Calculated properties

DFT (PBEsol) gives antifluorite Na2S (Fm-3m) a volume of the conventional unit cell of 273.5 Å³, a number of atoms in the cell of 12 and a volume per atom of 22.79 Å³.
HSE06+D3 gives InZnAsTe (No. 9) a cell volume V of 439.0 Å³ and a number of formula units Z of 4.
DFT (PBEsol) gives NaSbP2 (Fd-3m) a unit-cell volume of 1521 Å³ and a number of atoms in the cell of 32.
PET-OMat-S+D3(BJ) (machine-learned potential) predicts that Bi2Sb2SeTe5 (Pm) has a volume of the conventional unit cell of 321.6 Å³ and a number of formula units Z of 1.
r2SCAN+U gives CrK$_{2}$F$_{4}$ (No. 139) a cell volume V of 222.5 Å³, a number of atoms in the cell of 14 and a volume per atom of 15.89 Å³.
DFT (r2SCAN) predicts that TcSn$_{2}$Zr$_{12}$SiO$_{32}$ (No. 42) has a cell volume (192 atoms) of 2137 Å³.
DFT (r2SCAN) gives Th (No. 225) a cell volume of 128.0 Å³ and a number of atoms in the cell of 4.
DFT (PBEsol) predicts that HfV3O8 (C2/m) has a unit cell volume of 247.9 Å³, a number of atoms in the cell of 24 and a volume per atom of 10.33 Å³.
DFT (PBE) predicts that Ga6AlInN8 (Pm) has a unit cell volume of 193.8 Å³ and a number of formula units Z of 1.
HSE06+D3 gives Sr$_{2}$SOCl$_{2}$ (No. 5) a unit cell volume of 295.6 Å³ and a number of atoms in the cell of 12.
hybrid DFT (HSE06) predicts that Cd$_{2}$Pb$_{2}$S$_{3}$Te (No. 6) has a unit cell volume of 244.6 Å³ and a number of formula units Z of 1.
DFT (r2SCAN) predicts that ZnCdMg$_{2}$Se$_{4}$ (No. 12) has a cell volume V of 331.5 Å³ and a number of atoms in the cell of 16.
DFT (r2SCAN) gives InKI$_{2}$ (No. 160) a volume of the unit cell (hexagonal axes) of 530.6 Å³, a number of formula units Z of 3 and a volume per atom of 44.21 Å³.
DFT (r2SCAN) gives In$_{2}$Pd$_{2}$Cu (No. 164) a unit cell volume of 91.02 Å³, a number of formula units Z of 1 and a volume per atom of 18.20 Å³.
DFT (r2SCAN) gives FeSi2 (Fm-3m) a cell volume V of 154.4 Å³ and a number of atoms in the cell of 12.
DFT (r2SCAN) predicts that RhIrSr$_{2}$N$_{2}$ (No. 47) has a cell volume of 110.8 Å³ and a number of formula units Z of 1.